First-principles data

According to r²SCAN, intermetallic Zr2MoNi (P4/mmm) has an imaginary dielectric function ε2 (interband only) at 0.5 eV of 75, an imaginary dielectric function ε2 (interband only) at 0.75 eV of 66, an imaginary dielectric function ε2 (interband only) at 1 eV of 52, an imaginary dielectric function ε2 (interband only) at 1.25 eV of 34, an imaginary dielectric function ε2 (interband only) at 1.5 eV of 30 and an imaginary dielectric function ε2 (interband only) at 2 eV of 23. According to r²SCAN, intermetallic Sr2GaAl2 (C2/m) has an imaginary dielectric function ε2 (interband only) at 0.5 eV of 40, an imaginary dielectric function ε2 (interband only) at 0.75 eV of 24, an imaginary dielectric function ε2 (interband only) at 1 eV of 20, an imaginary dielectric function ε2 (interband only) at 1.25 eV of 20, an imaginary dielectric function ε2 (interband only) at 1.5 eV of 19 and an imaginary dielectric function ε2 (interband only) at 2 eV of 13.